DFT results

Al₃YC₃ [P6₃/mmc, no. 194]; DFT (r2SCAN); cell volume: 175.0 Å³; number of formula units Z: 2
ZrSn₂Te₃S₂Se [P3m1, no. 156]; PBE+D3(BJ); cell volume V: 239.2 Å³; number of atoms in the cell: 9
NdKTe₄ [P4/nbm, no. 125]; hybrid DFT (HSE06); cell volume: 427.8 Å³; number of formula units Z: 2
PtRh₂Ir [P4/mmm, no. 123]; PET-OMAD-S (machine-learned potential); unit-cell volume (Z = 1): 55.96 Å³
InSe [I4/mcm, no. 140]; DFT-PBEsol; volume of the conventional unit cell (16 atoms): 423.2 Å³; volume per atom: 26.45 Å³
Al₄Ni₃Co [P4/mmm, no. 123]; PET-OMat-S (machine-learned potential); unit cell volume: 95.57 Å³; number of formula units Z: 1; volume per atom: 11.95 Å³
tetragonal TiCaO₃ [I4/mcm, no. 140]; DFT (r2SCAN); conventional cell volume: 223.6 Å³; number of formula units Z: 4
SnIr₃ [P4/mmm, no. 123]; DFT (r2SCAN); unit cell volume (4 atoms): 62.13 Å³; volume per atom: 15.53 Å³
InAlO3 [R-3c]; DFT-PBEsol; unit cell volume (hexagonal axes): 298.7 Å³; number of formula units Z: 6
Rb2CdF6 [Fm-3m]; WC; unit-cell volume: 656.9 Å³; number of formula units Z: 4
FeSe [Pnma]; DFT (r2SCAN); cell volume V (8 atoms): 136.6 Å³
Al₄In₂N₅Sb [P3m1, no. 156]; DFT (r2SCAN); volume of the conventional unit cell: 178.1 Å³; number of formula units Z: 1
Pt₇Ti [I4/mmm, no. 139]; DFT-PBEsol; cell volume: 237.8 Å³; number of formula units Z: 2
CuAg₃F₆ [I4/m, no. 87]; DFT (r2SCAN); volume of the unit cell: 268.2 Å³; number of atoms in the cell: 20
GaMnGe [I4/mmm, no. 139]; DFT-PBEsol; unit cell volume (12 atoms): 172.9 Å³
LaSc [P6̄m2, no. 187]; PET-OMat-S (machine-learned potential); cell volume (Z = 1): 61.47 Å³; volume per atom: 30.73 Å³